DFT results

1. orthorhombic AuPdAgZr in Pmmm, orthorhombic: vdW-DF-cx heat of formation -0.3 eV per atom
2. cubic GaP (110) covered by cubic LaS (100): r2SCAN+rVV10 (remark: this method failed a lab check: work of separation) work of separation (WoS) 1.14 J/m²
3. trigonal NpLiNaBr6 in P-31c, trigonal: r2SCAN+rVV10 splitting between the top valence band and the next same-spin band 0.01 eV
4. tetragonal SnPt6V in P4/mmm, tetragonal, tin-119 Mössbauer spectra: r²SCAN Sn Mössbauer isomer shift with respect to CaSnO3 or SnO2 1.41 mm/s, tin quadrupole splitting Δ -0.20 mm/s, main component Vzz of the EFG tensor at Sn 2.36 ×10²¹ V/m², ηQ(Sn) 0.00
5. hexagonal Ga3CoZr2 in P6_3/mmc, hexagonal: r²SCAN 450 nm reflectance 47 %, 550 nm reflectance 48 %, 633 nm reflectance 48 %, 650 nm reflectance 48 %
6. rhombohedral Cd3Ag21Si7BO32 in R3, rhombohedral: r²SCAN (remark: the magnetic order is undecided) largest atomic magnetic moment 0.19 Bohr magnetons, net magnetization 0.08 T, magnitude of the spin polarization at the Fermi level 51 %, min(E_non-FM) − EFM 2.4 meV per magnetic atom
7. tetragonal BiLaOS2, negative charge carriers (e⁻): r2SCAN with spin–orbit coupling (remark: The undoped crystal's own electrons and holes change the coefficient by 10 μV/K or more up to 10¹⁸ per cm³ at 600 K and up to 10¹⁹ at 900 K, and the second set's often at heavier doping and lower temperature too. Those values hang on the gap, and on giving electrons and holes the same relaxation time. r2SCAN usually makes a gap too narrow. HSE06 gives these bands a gap of 0.68 eV) highest power factor normalised by the relaxation time at 300 K 14 ×10¹⁰ W/(m K² s), highest power factor normalised by the relaxation time at 600 K 26 ×10¹⁰ W/(m K² s), highest power factor normalised by the relaxation time at 900 K 38 ×10¹⁰ W/(m K² s)
8. orthorhombic Rb2SiAs2 in Ibam, orthorhombic, holes: HSE06 with spin–orbit coupling peak relaxation-time-normalized power factor at 300 K with S at least 100 μV K⁻¹ in absolute value 5.4 ×10¹⁰ W/(m K² s)
9. trigonal Zn6PtSr2 in P-3m1, trigonal: r²SCAN mean Sr Bader volume 18.4 Å3, mean Pt Bader volume 27.9 Å3, mean Zn Bader volume 18.6 Å3
10. monoclinic W5Ta2Al in Pm, monoclinic: r²SCAN average of the 8 shortest interatomic distances from the Al site 2.783 Å
11. alpha-VSr2O4 in I4/mmm, tetragonal: LDA electronic density of states near the Fermi level (within about 0.2 eV) 0.339 states/eV per atom, spin polarization around the Fermi energy 78.25 %, largest single-site spin moment (m_max) 0.554 Bohr magnetons
12. SiC2N4 in Pn-3m, +2% biaxial strain in the (001) plane: vdW-DF2 volume 21 Å³/atom